Within HSE06+SOC, Cu2CdGeS4 (I-42m) is found to have a undoped conductivity over relaxation time (900 K) of 0.00032 ×10¹⁸ per Ω m s.

Within r²SCAN+SOC, CuPt-ordered GaAs0.5P0.5 is found to have a undoped conductivity over relaxation time (900 K) of 0.0014 ×10¹⁸ per Ω m s.

Within r²SCAN+SOC, monoclinic Ag2CdSnS4 (Pc) (remark: The undoped crystal's own electrons and holes change the coefficient by 10 μV/K or more up to 10¹⁸ per cm³ at 900 K, and the second set's often at heavier doping and lower temperature too. Those values hang on the gap, and on giving electrons and holes the same relaxation time. r2SCAN usually makes a gap too narrow. HSE06 gives these bands a gap of 1.59 eV) is found to have a undoped conductivity over relaxation time (best conducting, 600 K) of 0.00077 ×10¹⁸ per Ω m s, a undoped conductivity over relaxation time (best conducting, 900 K) of 0.029 ×10¹⁸ per Ω m s, a undoped conductivity over relaxation time (second, 600 K) of 0.00071 ×10¹⁸ per Ω m s, a undoped conductivity over relaxation time (second, 900 K) of 0.026 ×10¹⁸ per Ω m s, a undoped conductivity over relaxation time (third, 600 K) of 0.00070 ×10¹⁸ per Ω m s and a undoped conductivity over relaxation time (third, 900 K) of 0.026 ×10¹⁸ per Ω m s.

Within HSE06+SOC, monoclinic CaP7 (P2_1/c) is found to have a undoped conductivity over relaxation time (900 K) of 0.00037 ×10¹⁸ per Ω m s.

BiRe2O6 (C2/c) was studied in r²SCAN+SOC (remark: The undoped crystal's own electrons and holes change the coefficient by 10 μV/K or more up to 10²¹ per cm³ at 300 K, up to 10²¹ at 600 K and up to 10²¹ at 900 K, and the second set's often at heavier doping and lower temperature too. Those values, of which some even have their sign reversed, hang on the overlap, and on giving electrons and holes the same relaxation time. r2SCAN can close a real gap. HSE06 gives these bands no gap), where its undoped conductivity over relaxation time (third, 300 K) equals 12 ×10¹⁸ per Ω m s, its undoped conductivity over relaxation time (third, 600 K) equals 11 ×10¹⁸ per Ω m s and its undoped conductivity over relaxation time (third, 900 K) equals 11 ×10¹⁸ per Ω m s.

Within HSE06+SOC, monoclinic HfZr2Pd4As4 (Pm) is found to have a undoped conductivity over relaxation time (best conducting, 300 K) of 32 ×10¹⁸ per Ω m s, a undoped conductivity over relaxation time (best conducting, 600 K) of 34 ×10¹⁸ per Ω m s, a undoped conductivity over relaxation time (best conducting, 900 K) of 37 ×10¹⁸ per Ω m s, a undoped conductivity over relaxation time (second, 300 K) of 27 ×10¹⁸ per Ω m s, a undoped conductivity over relaxation time (second, 600 K) of 29 ×10¹⁸ per Ω m s and a undoped conductivity over relaxation time (second, 900 K) of 31 ×10¹⁸ per Ω m s.

Ge2Sb2Se5 (P-3m1) was studied in r²SCAN+SOC (remark: The undoped crystal's own electrons and holes change the coefficient by 10 μV/K or more up to 10¹⁸ per cm³ at 600 K and up to 10¹⁹ at 900 K, and the second set's often at heavier doping and lower temperature too. Those values hang on the gap, and on giving electrons and holes the same relaxation time. r2SCAN usually makes a gap too narrow. HSE06 gives these bands a gap of 0.38 eV), where its undoped conductivity over relaxation time (a, 300 K) equals 0.0052 ×10¹⁸ per Ω m s, its undoped conductivity over relaxation time (a, 600 K) equals 0.24 ×10¹⁸ per Ω m s, its undoped conductivity over relaxation time (a, 900 K) equals 1.3 ×10¹⁸ per Ω m s, its undoped conductivity over relaxation time (c, 300 K) equals 0.0017 ×10¹⁸ per Ω m s, its undoped conductivity over relaxation time (c, 600 K) equals 0.086 ×10¹⁸ per Ω m s and its undoped conductivity over relaxation time (c, 900 K) equals 0.56 ×10¹⁸ per Ω m s.

Within r²SCAN+SOC, orthorhombic CaBi2 (Cmcm) (remark: The undoped crystal's own electrons and holes change the coefficient by 10 μV/K or more up to 10²¹ per cm³ at 300 K, up to 10²¹ at 600 K and up to 10²¹ at 900 K, and the second set's often at heavier doping and lower temperature too. Those values, of which some even have their sign reversed, hang on the overlap, and on giving electrons and holes the same relaxation time. r2SCAN can close a real gap) is found to have a undoped conductivity over relaxation time (c, 300 K) of 260 ×10¹⁸ per Ω m s, a undoped conductivity over relaxation time (c, 600 K) of 260 ×10¹⁸ per Ω m s and a undoped conductivity over relaxation time (c, 900 K) of 260 ×10¹⁸ per Ω m s.